Calculated properties

When titanium(IV) carbide (TiC) (space group No. 156) is calculated with DFT-PBE, the cell volume V is 113.6 Å³ and the number of atoms in the cell is 10.
When LiPtGa (space group No. 194) is calculated with DFT-HSE06, the cell volume V is 87.38 Å³ and the number of atoms in the cell is 6.
When LiLuTi2O6 (space group No. 26) is calculated with DFT-r2SCAN, the cell volume V (20 atoms) is 212.2 Å³ and the volume per atom is 10.61 Å³.
We ran DFT-r2SCAN on Sr3Sm4O9 (space group No. 12) and found that its cell volume V is 552.3 Å³ and its number of atoms in the cell is 32.